Computed values

GGA-PBEsol gives MgZnSi2P4 (I-4, No. 82) a volume of the unit cell of 316.0 Å³ and a number of formula units Z of 2.